Calculated properties

BaSr3O4 (Pm-3m)
functional: r2SCAN
ΔE_hull: 43 meV atom⁻¹
cohesive energy E_c: 5.23 eV/atom
density: 5.26 g/cc

monoclinic TiCu2Te3 (C2/m), Ti_i
functional: r²SCAN with HSE06 band edges
remark: further charges may be stable
transition level ε(2+/+) measured from the VBM: 0.12 eV
transition level ε(2+/+) measured down from the CBM: 0.27 eV
transition level ε(+/0) measured from the VBM: 0.26 eV
transition level ε(+/0) measured down from the CBM: 0.14 eV

hexagonal Sm2OSeF2 (P6_3/m), 300 K
functional: r2SCAN
frequency at 50% cumulative lattice thermal conductivity: 51 cm⁻¹
frequency at 90% cumulative lattice thermal conductivity: 133 cm⁻¹

hexagonal Al3Hf4C6 (P6_3/mmc)
functional: r2SCAN
average volume of hafnium atoms by Bader partitioning: 11.3 Å³
average volume of aluminum atoms by Bader partitioning: 4.1 Å³
average volume of carbon atoms by Bader partitioning: 16.4 Å³

UBe13 (Fm-3c)
functional: r2SCAN
calculated fundamental gap including spin–orbit effects: 0.00 eV
expt.: band gap 0 eV (a metal, no gap)

tetragonal Al3CoSc4 (P4/mmm)
functional: r2SCAN
remark: metallic, and in good metals electrons carry most of the heat
bulk/shear modulus ratio: 1.72
v_l: 6.47 km/s
transverse wave speed c_T: 3.71 km/s
mean acoustic wave velocity: 4.12 km/s
Debye temperature T_D: 464 K
κ_ph,min: 1.1 W/(m·K)

Bi4Ti3O12 (Pc)
functional: r2SCAN
number of electrons in occupied 2p states per O atom: 4.9
O 2p-band center vs. VBM (occupied states): -2.56 eV

rhombohedral AlF3 (0001) deposited on trigonal AlPO4 (0001)
functional: r²SCAN+rVV10
minimum atom–atom distance between film and substrate: 1.75 Å

rhombohedral LuInB2O6 (R-3)
functional: HSE06
calculated band-gap energy: 5.70 eV

FrNiGaF6 (Imma)
functional: r²SCAN+U shifted to the HSE06 gap
n_∞: 1.53
electronic contribution to the dielectric constant: 2.34
RI at 589 nm: 1.54
long-wavelength Δn: 0.010
birefringence Δn at 589 nm: 0.010
Abbe coefficient: 79

cubic CdSrNa2Cl6 (Fm-3m)
functional: r2SCAN
lowest optical-branch frequency at the BZ center (negative for an imaginary mode): -94.41 cm⁻¹
average high-frequency dielectric constant: 2.506
long-wavelength refractive index n_∞ averaged over polarisation directions: 1.583
birefringence Δn (n_e − n_o): 0.000

triclinic Sn2InAg2 (P-1)
functional: r2SCAN
ω_p: 5.05 eV
root-mean-square Fermi velocity: 8.76 ×10⁵ m/s
ρλ: 18.3 ×10⁻¹⁶ Ω m²
lowest Drude plasma frequency: 4.43 eV
maximum Drude plasma frequency: 5.75 eV
best-axis ρλ: 14.6 ×10⁻¹⁶ Ω m²

PbGaNpO5 (C2/c)
functional: r2SCAN
E_form: -2.38 eV/atom

cubic AlZnLiSc (F-43m)
functional: HSE06
lowest optical-branch frequency at the BZ center (negative for an imaginary mode): 198.7 cm⁻¹

orthorhombic Rh2SrO4 (Pmmn)
functional: r2SCAN
bulk/shear modulus ratio: 2.62
v_l: 5.69 km/s
transverse wave speed c_T: 2.86 km/s
mean acoustic wave velocity: 3.21 km/s
Debye temperature T_D: 402 K
κ_ph,min: 1.1 W/(m·K)

rhombohedral lithium niobate (R3c), Ti_Li
functional: r²SCAN with HSE06 band edges
remark: further charges may be stable
0–0 transition energy for hole capture starting from charge state +2: 3.91 eV
reorganization energy for hole capture by the q = +2 defect: 0.69 eV
average phonon energy for hole capture in charge state +2: 80 meV
S (Huang–Rhys, lower bound) for h⁺ capture at q = +2: 8.7
ΔE_b (classical, nonradiative hole capture, q = +2): 3.75 eV
PL peak position for radiative hole capture by the +2 charge state: 3.22 eV

tetragonal Pd9V2Hf (I4/mmm)
functional: r2SCAN
V_zz(Hf): -8.04 ×10²¹ V/m²
(V_xx − V_yy)/V_zz at the Hf site: 0.07
magnitude of C_Q(Hf): 655 MHz
highest-frequency Hf NQR line: 140 MHz
V_zz(V): 1.85 ×10²¹ V/m²
(V_xx − V_yy)/V_zz at the V site: 0.21

orthorhombic BiSn2Au2Ag8Sb3 (Fmm2)
functional: PBEsol
D(E) averaged from about 0.4 eV below to about 0.4 eV above E_F: 0.343 states/eV per atom
formation energy referenced to the P-4m2 phases of Ag4AuSnSb2 and Ag4AuSnBi2: 0.415 meV atom⁻¹

orthorhombic Au6Cu5Si (Immm)
functional: r2SCAN
real part ε_1 of the complex permittivity for 633 nm light: -12
optical dielectric constant (imaginary part, 633 nm): 7.5

orthorhombic Sn2In6Pd (Amm2)
functional: r2SCAN
resistivity × MFP, worst axis: 17.5 ×10⁻¹⁶ Ω m²

triclinic Rb2Te3O7 (1-11) (P-1)
functional: r2SCAN
surface energy: 0.15 J m-2

triclinic vanadium oxydifluoride (VOF2) (P1)
functional: r²SCAN+U
calculated direct gap E_g^dir: 1.35 eV

tetragonal Au2CaO4 (I4_1/a), Tm_Ca
functional: DD-RSH-CAM
remark: further charges may be stable; 4f levels left out
transition level ε(+/0) measured from the VBM: 3.37 eV
transition level ε(+/0) measured down from the CBM: 0.80 eV

orthorhombic Al4Sr3 (Immm)
functional: r2SCAN
C44: 23.1 GPa
C55: 22.5 GPa
C66: 26.2 GPa